DFT results

Within DFT (r2SCAN), monoclinic Ba2GdO6Pa (C2/m, monoclinic) is found to have an average atomic basin volume of barium from Bader analysis of 24.2 Å³, an average atomic basin volume of gadolinium from Bader analysis of 14.4 Å³, an average atomic basin volume of protactinium from Bader analysis of 15.4 Å³ and an average atomic basin volume of oxygen from Bader analysis of 15.3 Å³.
monoclinic PSe3U4 (P2/m, monoclinic) was studied in DFT (r2SCAN), where its average atomic basin volume of uranium from Bader analysis equals 22.5 Å³, its average atomic basin volume of phosphorus from Bader analysis equals 25.9 Å³ and its average atomic basin volume of selenium from Bader analysis equals 27.1 Å³.
cubic Be17Ru3 (Im-3, cubic) was studied in DFT (r2SCAN), where its average atomic basin volume of ruthenium from Bader analysis equals 38.4 Å³ and its average atomic basin volume of beryllium from Bader analysis equals 2.8 Å³.
rhombohedral In4S8Sn (R3m, rhombohedral) was studied in DFT (r2SCAN), where its average atomic basin volume of indium from Bader analysis equals 16.3 Å³, its average atomic basin volume of tin from Bader analysis equals 14.8 Å³ and its average atomic basin volume of sulfur from Bader analysis equals 28.7 Å³.
rhombohedral CoIrNiRh (R3m, rhombohedral) was studied in DFT (r2SCAN), where its average atomic basin volume of cobalt from Bader analysis equals 10.7 Å³, its average atomic basin volume of nickel from Bader analysis equals 11.3 Å³, its average atomic basin volume of rhodium from Bader analysis equals 13.7 Å³ and its average atomic basin volume of iridium from Bader analysis equals 14.7 Å³.
orthorhombic CoS4Ta (Pmn21, orthorhombic) was studied in r²SCAN+rVV10, where its average atomic basin volume of cobalt from Bader analysis equals 9.1 Å³, its average atomic basin volume of tantalum from Bader analysis equals 11.6 Å³ and its average atomic basin volume of sulfur from Bader analysis equals 22.4 Å³.
C10H9Mo2N3O8 (P-1) was studied in r²SCAN+rVV10, where its average atomic basin volume of molybdenum from Bader analysis equals 9.3 Å³, its average atomic basin volume of carbon from Bader analysis equals 9.4 Å³, its average atomic basin volume of oxygen from Bader analysis equals 15.9 Å³, its average atomic basin volume of nitrogen from Bader analysis equals 12.2 Å³ and its average atomic basin volume of hydrogen from Bader analysis equals 5.7 Å³.
monoclinic Ca4CuRh (C2/c, monoclinic) was studied in DFT (r2SCAN), where its average atomic basin volume of calcium from Bader analysis equals 19.1 Å³, its average atomic basin volume of rhodium from Bader analysis equals 41.6 Å³ and its average atomic basin volume of copper from Bader analysis equals 50.3 Å³.
monoclinic Ca2Cu2In (C2/c, monoclinic) was studied in DFT (r2SCAN), where its average atomic basin volume of calcium from Bader analysis equals 15.1 Å³, its average atomic basin volume of copper from Bader analysis equals 23.8 Å³ and its average atomic basin volume of indium from Bader analysis equals 33.5 Å³.
BaY2F8 (C2/m) was studied in DFT (r2SCAN), where its average atomic basin volume of barium from Bader analysis equals 22.7 Å³, its average atomic basin volume of yttrium from Bader analysis equals 11.7 Å³ and its average atomic basin volume of fluorine from Bader analysis equals 13.5 Å³.
Within r²SCAN+rVV10, monoclinic CeRb2S4Y (P2/m, monoclinic) is found to have an average atomic basin volume of rubidium from Bader analysis of 27.7 Å³, an average atomic basin volume of cerium from Bader analysis of 20.4 Å³, an average atomic basin volume of yttrium from Bader analysis of 14.9 Å³ and an average atomic basin volume of sulfur from Bader analysis of 33.9 Å³.
Within r²SCAN+rVV10, tetragonal GeInNaTe4 (I-4, tetragonal) is found to have an average atomic basin volume of sodium from Bader analysis of 11.2 Å³, an average atomic basin volume of indium from Bader analysis of 24.8 Å³, an average atomic basin volume of germanium from Bader analysis of 20.0 Å³ and an average atomic basin volume of tellurium from Bader analysis of 47.0 Å³.
Within DFT (r2SCAN), tetragonal Ca2NiRuSi2 (P-4m2, tetragonal) is found to have an average atomic basin volume of calcium from Bader analysis of 15.0 Å³, an average atomic basin volume of nickel from Bader analysis of 14.3 Å³, an average atomic basin volume of ruthenium from Bader analysis of 20.4 Å³ and an average atomic basin volume of silicon from Bader analysis of 24.5 Å³.
triclinic Cu6La4MgS10 (P-1, triclinic) was studied in DFT (r2SCAN), where its average atomic basin volume of lanthanum from Bader analysis equals 20.3 Å³, its average atomic basin volume of copper from Bader analysis equals 12.8 Å³, its average atomic basin volume of magnesium from Bader analysis equals 5.9 Å³ and its average atomic basin volume of sulfur from Bader analysis equals 24.4 Å³.
Within r²SCAN+rVV10, cubic Cl6SnTl2 (Fm-3m, cubic) is found to have an average atomic basin volume of thallium from Bader analysis of 30.2 Å³, an average atomic basin volume of tin from Bader analysis of 12.1 Å³ and an average atomic basin volume of chlorine from Bader analysis of 28.0 Å³.
orthorhombic BiCuPtSe3 (P212121, orthorhombic) was studied in DFT (r2SCAN), where its average atomic basin volume of bismuth from Bader analysis equals 25.1 Å³, its average atomic basin volume of copper from Bader analysis equals 14.6 Å³, its average atomic basin volume of platinum from Bader analysis equals 21.7 Å³ and its average atomic basin volume of selenium from Bader analysis equals 25.2 Å³.
Within r²SCAN+rVV10, rhombohedral BiMnSe2 (R-3m, rhombohedral) is found to have an average atomic basin volume of bismuth from Bader analysis of 33.7 Å³, an average atomic basin volume of manganese from Bader analysis of 10.7 Å³ and an average atomic basin volume of selenium from Bader analysis of 27.4 Å³.
Within DFT (r2SCAN), tetragonal EuFeOSe (P4/nmm, tetragonal) is found to have an average atomic basin volume of europium from Bader analysis of 17.0 Å³, an average atomic basin volume of iron from Bader analysis of 13.6 Å³, an average atomic basin volume of oxygen from Bader analysis of 13.0 Å³ and an average atomic basin volume of selenium from Bader analysis of 27.6 Å³.
Within DFT (r2SCAN), Hf4Ni3As8 (P-4m2) is found to have an average atomic basin volume of hafnium from Bader analysis of 13.5 Å³, an average atomic basin volume of nickel from Bader analysis of 12.0 Å³ and an average atomic basin volume of arsenic from Bader analysis of 20.1 Å³.
Within DFT (r2SCAN), orthorhombic AgIn6La (Cmmm, orthorhombic) is found to have an average atomic basin volume of lanthanum from Bader analysis of 23.9 Å³, an average atomic basin volume of silver from Bader analysis of 23.9 Å³ and an average atomic basin volume of indium from Bader analysis of 26.5 Å³.
Within r²SCAN+U+rVV10, Cs2RbCrCl6 (Fm-3m) is found to have an average atomic basin volume of cesium from Bader analysis of 40.6 Å³, an average atomic basin volume of rubidium from Bader analysis of 24.7 Å³, an average atomic basin volume of chromium from Bader analysis of 9.0 Å³ and an average atomic basin volume of chlorine from Bader analysis of 32.7 Å³.
monoclinic Ag8Ga2Zn3 (C2/m, monoclinic) was studied in DFT (r2SCAN), where its average atomic basin volume of silver from Bader analysis equals 19.0 Å³, its average atomic basin volume of zinc from Bader analysis equals 14.2 Å³ and its average atomic basin volume of gallium from Bader analysis equals 15.6 Å³.
Within DFT (r2SCAN), Fe4CoNi7 (P-1) is found to have an average atomic basin volume of iron from Bader analysis of 10.5 Å³, an average atomic basin volume of cobalt from Bader analysis of 10.8 Å³ and an average atomic basin volume of nickel from Bader analysis of 11.3 Å³.
monoclinic C17H15CdNO6 (C2/c, monoclinic) was studied in r²SCAN+rVV10, where its average atomic basin volume of nitrogen from Bader analysis equals 12.7 Å³, its average atomic basin volume of hydrogen from Bader analysis equals 6.3 Å³, its average atomic basin volume of cadmium from Bader analysis equals 14.8 Å³, its average atomic basin volume of carbon from Bader analysis equals 9.3 Å³ and its average atomic basin volume of oxygen from Bader analysis equals 15.4 Å³.
Within DFT (r2SCAN), ScMg2Cu3 (P4/mmm) is found to have an average atomic basin volume of scandium from Bader analysis of 11.3 Å³, an average atomic basin volume of magnesium from Bader analysis of 6.0 Å³ and an average atomic basin volume of copper from Bader analysis of 24.0 Å³.
Within r²SCAN+rVV10, orthorhombic Br3Cu2Rb (Cmcm, orthorhombic) is found to have an average atomic basin volume of rubidium from Bader analysis of 28.2 Å³, an average atomic basin volume of copper from Bader analysis of 14.5 Å³ and an average atomic basin volume of bromine from Bader analysis of 34.5 Å³.
orthorhombic MnNiP (Pnma, orthorhombic) was studied in DFT (r2SCAN), where its average atomic basin volume of manganese from Bader analysis equals 10.1 Å³, its average atomic basin volume of nickel from Bader analysis equals 10.6 Å³ and its average atomic basin volume of phosphorus from Bader analysis equals 15.0 Å³.
rhombohedral Cu2PtSn4 (R-3m, rhombohedral) was studied in DFT (r2SCAN), where its average atomic basin volume of platinum from Bader analysis equals 23.4 Å³, its average atomic basin volume of copper from Bader analysis equals 14.8 Å³ and its average atomic basin volume of tin from Bader analysis equals 22.6 Å³.
Within DFT (r2SCAN), FeNiPdPt (I-4m2) is found to have an average atomic basin volume of iron from Bader analysis of 10.0 Å³, an average atomic basin volume of nickel from Bader analysis of 10.8 Å³, an average atomic basin volume of palladium from Bader analysis of 15.0 Å³ and an average atomic basin volume of platinum from Bader analysis of 17.8 Å³.
rhombohedral CaGaNiSr (R3m, rhombohedral) was studied in r²SCAN+rVV10, where its average atomic basin volume of strontium from Bader analysis equals 30.2 Å³, its average atomic basin volume of calcium from Bader analysis equals 30.1 Å³, its average atomic basin volume of nickel from Bader analysis equals 27.1 Å³ and its average atomic basin volume of gallium from Bader analysis equals 28.7 Å³.
orthorhombic Ir2LaSi4 (Pnma, orthorhombic) was studied in DFT (r2SCAN), where its average atomic basin volume of lanthanum from Bader analysis equals 18.5 Å³, its average atomic basin volume of iridium from Bader analysis equals 22.1 Å³ and its average atomic basin volume of silicon from Bader analysis equals 13.3 Å³.
tetragonal Ni2Se4V (P-42m, tetragonal) was studied in r²SCAN+rVV10, where its average atomic basin volume of nickel from Bader analysis equals 13.7 Å³, its average atomic basin volume of vanadium from Bader analysis equals 10.2 Å³ and its average atomic basin volume of selenium from Bader analysis equals 29.7 Å³.